r2SCAN+rVV10 predicts that BeAs₂ in C2/c, No. 15 has a volume of the unit cell (48 atoms) of 898.6 Å³.
r2SCAN meta-GGA gives W3Mo3Al2 in R32 a volume of the unit cell (hexagonal axes, 24 atoms) of 366.0 Å³.
rigid-ion Morse (force field) predicts that ordered Sn₀.₅Ge₀.₂₅Si₀.₂₅O₂ in Pm, No. 6 has a volume of the unit cell (12 atoms) of 124.5 Å³ and a volume per atom of 10.37 Å³.
r2SCAN meta-GGA predicts that ThCuPO in P4/nmm has a volume of the unit cell (Z = 2) of 125.9 Å³.
PET-OMAD-S (machine-learned potential) gives ZnCdTe₂ in P4̄m2, No. 115 a volume of the unit cell of 124.0 Å³ and a number of formula units Z of 1.
DFT (PBEsol) predicts that TaMoIr₂ in P4/mmm, No. 123 has a volume of the unit cell (4 atoms) of 60.30 Å³.
r2SCAN meta-GGA predicts that Y₂MgSe₄ spinel has a volume of the unit cell of 1575 Å³ and a number of formula units Z of 8.
DFT (PBE) predicts that GaAl in P3̄m1, No. 164 has a volume of the unit cell of 106.2 Å³ and a number of formula units Z of 3.
vdW-DF2 predicts that defect chalcopyrite cadmium gallium sulfide in I4̄, No. 82 has a volume of the unit cell (14 atoms) of 349.3 Å³.
r2SCAN meta-GGA gives Lu2IrHg in P4/mmm a volume of the unit cell of 84.56 Å³, a number of atoms in the cell of 4 and a volume per atom of 21.14 Å³.
r2SCAN meta-GGA predicts that B2S3 in I213 has a volume of the unit cell of 4005 Å³ and a number of formula units Z of 12.
BEEF-vdW gives Ca₃In₂Ga in Cmmm, No. 65 a volume of the unit cell of 339.6 Å³ and a number of atoms in the cell of 12.
MS2 predicts that B2 YZn has a volume of the unit cell (Z = 1) of 44.64 Å³ and a volume per atom of 22.32 Å³.
r2SCAN-L predicts that Ti₂GeC in R3m, No. 160 has a volume of the unit cell (hexagonal axes) of 161.0 Å³ and a number of formula units Z of 3.
r2SCAN meta-GGA predicts that Ta₂RhIrSn₂ in F4̄3m, No. 216 has a volume of the unit cell of 1884 Å³ and a number of formula units Z of 16.
HSE06 hybrid DFT gives PdAs2O6 in P-31m a volume of the unit cell of 94.77 Å³, a number of formula units Z of 1 and a volume per atom of 10.53 Å³.
r2SCAN meta-GGA predicts that Ca2Pt2In in Immm has a volume of the unit cell (10 atoms) of 225.4 Å³.
r2SCAN+rVV10 gives C₁₆H₁₂N₂O₂ in P1̄, No. 2 a volume of the unit cell of 283.2 Å³, a number of atoms in the cell of 32 and a volume per atom of 8.850 Å³.
r2SCAN+rVV10 gives CsLiOsCl₆ in P312, No. 149 a volume of the unit cell (9 atoms) of 267.0 Å³.
DFT (PBEsol) gives HfTaCSi in R3m, No. 160 a volume of the unit cell (hexagonal axes) of 173.7 Å³, a number of formula units Z of 3 and a volume per atom of 14.47 Å³.
r2SCAN meta-GGA gives La₂AuAl₇ in P4̄m2, No. 115 a volume of the unit cell (10 atoms) of 209.4 Å³.
r2SCAN meta-GGA predicts that cubic antiperovskite Ca₃SnO has a volume of the unit cell (Z = 1) of 111.8 Å³.
r2SCAN meta-GGA predicts that LaLuRh₅B₄ in Fmm2, No. 42 has a volume of the unit cell of 605.4 Å³ and a number of atoms in the cell of 44.
r2SCAN meta-GGA predicts that BaSc2OTe2 in P4/mmm has a volume of the unit cell of 151.9 Å³ and a number of atoms in the cell of 6.